Computed values

* hexagonal CaBi [P63/mmc]: DFT (PBEsol) conventional cell volume (Z = 2) 134.9 Å³, volume per atom 33.72 Å³